Crystal & Symmetry & Functional & Electron effective mass [m₀] \\
\hline
ZrOS & P213 & mBJ & 1.06 \\
sodium telluride & Fm$\bar{3}$m & DFT-PBEsol & 0.21 \\